AgCd2AlSe2S2 (Cm) was studied in AMSET without the carriers' screening of phonons (r2SCAN's bands fitted to HSE06's, with spin-orbit coupling), where its n-type carrier mobility at 600 K computed with AMSET equals 59 cm² V⁻¹ s⁻¹, its n-type PF_max at 600 K calculated with AMSET equals 3.5 μW/(cm K²), its Seebeck coefficient calculated with AMSET at 600 K and an electron concentration of 10¹⁹ cm⁻³ equals -201 uV/K, its zT_max (n-type, 600 K, assumed κ$_{lat}$) equals 0.18, its AMSET electron mobility along the second-best axis at 600 K equals 58 cm² V⁻¹ s⁻¹ and its Fröhlich scattering rate for electrons in the pristine material at 600 K equals 120.9 per ps.
tetragonal Ac$_2$ReO$_5$ (I4/m, #87) was studied in r2SCAN, where its CBM effective mass equals 8.30 m₀.
Within LC-ωPBE, tetragonal Rb$_2$VF$_4$ (I4/mmm, #139) is found to have an elastic-constant Debye temperature T$_D$ of 296.3 K.
Within r2SCAN+rVV10, rhombohedral KBiCu$_2$Cl$_6$ (R$\bar{3}$, #148) is found to have a convex hull distance ΔE$_{hull}$ of 62 meV atom⁻¹, a cohesive energy per atom of 3.13 eV atom⁻¹, a density of 3.56 g/cm³ and a formation energy per atom including spin-orbit coupling of -1.133 eV atom⁻¹.